{"compound": "CoNi₇Ge₄", "space_group": "Pm, no. 6", "system": "neutral Ge vacancy (V(Ge)) (site 2 of 4), 24-atom host supercell", "method": "LDA", "density of states N(E) averaged over approximately E_F ± 0.4 eV [states/eV per atom]": 0.726}
{"compound": "NaTl₂MoCl₆", "space_group": "R3̄m, no. 166", "method": "r²SCAN+U+rVV10", "unsigned on-site spin magnetic moment (Mo, w/ SOC) [Bohr magnetons]": 2.12}
{"compound": "La₂YSbO₇", "space_group": "Imma, no. 74", "method": "r2SCAN", "elastic constant C44 [GPa]": 99.8, "elastic constant C55 [GPa]": 77.1, "elastic constant C66 [GPa]": 77.8}
{"compound": "AcGaOS₂", "space_group": "Pbcm, no. 57", "method": "r2SCAN", "electric field gradient V_zz at O [×10²¹ V/m²]": 6.20, "EFG asymmetry (O)": 0.47, "size of the O NMR quadrupolar coupling C_Q [MHz]": 3.84, "highest-frequency O NQR line [MHz]": 1.11}
{"compound": "arsenopyrite-type RuSbS", "method": "r2SCAN", "per-atom electron population of the occupied S(3p) states": 4.3, "S 3p-band center vs. VBM (occupied states) [eV]": -4.55}
{"compound": "Ba2Ti2O5", "space_group": "Pmmm", "method": "HSE06", "largest magnitude of the magnetisation integrated over one Ti-centred atomic sphere [Bohr magnetons]": 0.15}
{"compound": "Hf₂PdGa", "space_group": "P4/mmm, no. 123", "method": "r2SCAN", "(ρλ)_max (worst transport axis) [×10⁻¹⁶ Ω m²]": 16.7}
{"compound": "epsilon-iron oxyhydroxide", "method": "r²SCAN+U", "elastic constant C44 [GPa]": 116, "elastic constant C55 [GPa]": 77.8, "elastic constant C66 [GPa]": 81.6}
{"compound": "La14InSn", "space_group": "P4/mmm", "method": "r2SCAN", "fractional change in magnetic moment per fractional change in volume": 3.16, "inverse volume compressibility [GPa]": 29.4}
{"compound": "KCoTiSe3", "space_group": "P21/m", "method": "r2SCAN", "electric field gradient V_zz at K [×10²¹ V/m²]": -1.45, "EFG asymmetry (K)": 0.09, "size of the K NMR quadrupolar coupling C_Q [MHz]": 2.11, "highest-frequency K NQR line [MHz]": 1.06, "electric field gradient V_zz at Co [×10²¹ V/m²]": 2.80, "EFG asymmetry (Co)": 0.40}
{"compound": "CaPd₂SnSi", "space_group": "I4mm, no. 107", "method": "HISS", "remark": "doubtful: it relaxed to a cell whose proportions differ from the given one's by over 8%", "atomic volume [A^3/atom]": 20.0}
{"compound": "KZnSbSe₃", "space_group": "P2₁/m, no. 11", "method": "r²SCAN+rVV10", "formation energy [eV per atom]": -0.79}